DFT results

r2SCAN gives orthorhombic InCr2TaO8 (Imm2) a largest atomic magnetic moment of 1.80 μ_B, a Js of 0.36 T, a spin polarization ratio at the Fermi energy (absolute value) of 100 % and a ferromagnetic stabilization energy relative to the lowest competing magnetic order of 15 meV per magnetic atom.
r2SCAN gives orthorhombic CrSiB (Cmcm) a largest atomic magnetic moment of 0.51 μ_B, a Js of 0.00 T, a spin polarization ratio at the Fermi energy (absolute value) of 0.0 % and a ferromagnetic stabilization energy relative to the lowest competing magnetic order of -17 meV per magnetic atom.
r2SCAN gives monoclinic CuNi2O4 (P2/m) a largest atomic magnetic moment of 1.50 μ_B and a Js of 0.00 T.
r2SCAN gives rhombohedral TaSi2P4 (R3m) a largest atomic magnetic moment of 0.17 μ_B, a Js of 0.03 T, a spin polarization ratio at the Fermi energy (absolute value) of 20 % and a ferromagnetic stabilization energy relative to the lowest competing magnetic order of 5 meV per magnetic atom.
r2SCAN gives tetragonal VMnRhGa (I-4m2) a largest atomic magnetic moment of 3.33 μ_B, a Js of 0.34 T and a spin polarization ratio at the Fermi energy (absolute value) of 43 %.
PBEsol gives rhombohedral Y2Co12Ni5 (R3m) a largest atomic magnetic moment of 1.59 μ_B, a Js of 1.00 T, a spin polarization ratio at the Fermi energy (absolute value) of 65 % and a ferromagnetic stabilization energy relative to the lowest competing magnetic order of 113 meV per magnetic atom.
r2SCAN+U predicts that Cs2InCrCl6 (Fm-3m) has a largest atomic magnetic moment of 2.88 μ_B, a Js of 0.00 T and a ferromagnetic stabilization energy relative to the lowest competing magnetic order of -19 meV per magnetic atom.
r2SCAN gives tetragonal Rb2AgF6 (I4/mmm) a largest atomic magnetic moment of 0.37 μ_B, a Js of 0.00 T and a ferromagnetic stabilization energy relative to the lowest competing magnetic order of -1 meV per magnetic atom.
r2SCAN predicts that cubic Yb4MgRh6Sb6 (Im-3m) (remark: the magnetic order is undecided) has a largest atomic magnetic moment of 0.25 μ_B, a Js of 0.03 T, a spin polarization ratio at the Fermi energy (absolute value) of 82 % and a ferromagnetic stabilization energy relative to the lowest competing magnetic order of 2 meV per magnetic atom.
r2SCAN+U+rVV10 gives orthorhombic V2O3F (Cmcm) a largest atomic magnetic moment of 1.45 μ_B, a Js of 0.56 T and a ferromagnetic stabilization energy relative to the lowest competing magnetic order of 11 meV per magnetic atom.
BEEF-vdW predicts that monoclinic MnScO2F (Cc) has a largest atomic magnetic moment of 3.98 μ_B, a Js of 0.00 T and a ferromagnetic stabilization energy relative to the lowest competing magnetic order of -69 meV per magnetic atom.
r2SCAN+U gives cubic K2AgCrF6 (Fm-3m) (remark: the magnetic order is undecided) a largest atomic magnetic moment of 2.41 μ_B, a Js of 0.00 T and a ferromagnetic stabilization energy relative to the lowest competing magnetic order of 0.0 meV per magnetic atom.